DFT results

| crystal | space group | system | functional | result |
|---|---|---|---|---|
| monoclinic HgZn₂Se₃ | Cc | holes | HSE06 + SOC | Seebeck coefficient at 300 K (doping 1e+18 per cm³) 485 μV/K; Seebeck coefficient at 300 K (doping 1e+19 per cm³) 292 μV/K; Seebeck coefficient at 300 K (doping 1e+20 per cm³) 127 μV/K; Seebeck coefficient at 300 K (doping 1e+21 per cm³) 43 μV/K |
| tetragonal ordered LiSn₀.₅Ge₀.₅S₂ | I-42m | - | G0W0 with spin-orbit coupling | calculated band gap 2.54 eV |
| TiPt9Cu2 | P4/mmm | neutral Cu vacancy, 48-atom cell, from the pure elements | r2SCAN | formation energy 1.06 eV |
| HfRhPt | P63/mmc | - | r2SCAN | mean Bader basin volume (Hf) 12.0 Å³; mean Bader basin volume (Rh) 17.4 Å³; mean Bader basin volume (Pt) 19.4 Å³ |
| monoclinic (NH₄)₂VOF₄·H₂O | P2₁/c | - | r²SCAN+U+rVV10 shifted to the HSE06 gap | refractive index at long wavelengths 1.51; electronic permittivity 2.28; refractive index at 589 nm 1.52; birefringence at long wavelengths 0.085; birefringence at 589 nm 0.090; Abbe number 61 |
| monoclinic LiMnF₄ | P2₁/c | (010) surface plane, film thickness 7.0 Å | PBEsol | net magnetic moment 0.67 μB/atom |
| tetragonal ZnFeSnO₄ | P4₁22 | - | r²SCAN+U | Curie Weiss temperature -33 K |
| tetragonal AgCd₂InS₄ | I-42m | electrons | HSE06 + SOC | Seebeck coefficient at 900 K (doping 1e+18 per cm³) -415 μV/K; Seebeck coefficient at 900 K (doping 1e+19 per cm³) -225 μV/K; Seebeck coefficient at 900 K (doping 1e+20 per cm³) -82 μV/K |